Task: estimate the SCAN result for MoFe₃Si₂ [No. 123] (uniaxial strain ε = +1.6% along [001]).
Answer: density of electronic states g(E) within roughly 0.2 eV on either side of the Fermi level 0.431 states/eV per atom